Crystal; Symmetry; Functional; Result
W₃MoCu₂Co₁₀ intermetallic; P4/mmm; MACE-MPA-0 (machine-learned potential); "unit cell volume 189.5 Å³; number of formula units Z 1; volume per atom 11.84 Å³"
barium niobium oxide Ba₂Nb₂O₇; C2/m; PBEsol; unit cell volume (22 atoms) 439.8 Å³
barium lead telluride BaPbTe₂; R3m; PBEsol; "unit cell volume (hexagonal axes) 451.1 Å³; number of formula units Z 3"
Mg2CuAlSe4; I-42m; PET-OMAD-S (machine-learned potential); "unit cell volume 377.9 Å³; number of atoms in the cell 16"